First-principles data

Compound; Symmetry; Functional; Formation energy [eV atom⁻¹]
hexagonal Mg₂RuSn; P6₃/mmc; r2SCAN; -0.2